Simulation summary

We ran r2SCAN on Nb2V3Al [R-3m, #166] and found that its cell volume (hexagonal axes) is 273.9 Å³ and its number of formula units Z is 3.
When In2Al4Sb3As3 [P3m1] is calculated with PBEsol, the cell volume V is 330.9 Å³ and the number of atoms in the cell is 12.
We ran r2SCAN on FrScTe2 [P63/mmc] and found that its unit cell volume (8 atoms) is 296.4 Å³.
When PdCu4Si [C2/m, #12] is calculated with r2SCAN, the volume of the conventional unit cell (Z = 2) is 146.4 Å³.
We ran r2SCAN+U on Mg3VO4 [P2/c] and found that its volume of the conventional unit cell is 152.0 Å³, its number of formula units Z is 2 and its volume per atom is 9.500 Å³.
We ran PBE on Mg3GaN [Pm-3m, #221] and found that its cell volume (5 atoms) is 81.19 Å³.
We ran r2SCAN on NbVCo2Si2 [Pm, #6] and found that its volume of the conventional unit cell is 331.9 Å³ and its number of atoms in the cell is 24.
When CsFe2F7 [Pmc2_1, #26] is calculated with r2SCAN+U, the unit-cell volume (Z = 2) is 310.4 Å³ and the volume per atom is 15.52 Å³.
We ran PET-OMat-S+D3(BJ) (machine-learned potential) on cubic PbTiO3 [Pm-3m] and found that its unit cell volume (5 atoms) is 61.35 Å³.
When In2GaAs3 [I-4m2, #119] is calculated with r2SCAN+rVV10, the volume of the conventional unit cell (12 atoms) is 314.0 Å³.
We ran r2SCAN+rVV10 on Sr2Ca4SnGeS8 [Cm, #8] and found that its unit-cell volume is 776.0 Å³ and its number of formula units Z is 2.
When ZrRuTe [Pnma] is calculated with r2SCAN, the volume of the unit cell (Z = 4) is 226.4 Å³.